- TiCoSi (#11), (010) facet, 7.3 Å slab: DFT-HSE06 (remark: doubtful: it includes the strain energy of another functional's geometry) surface energy σ 2.80 J m⁻²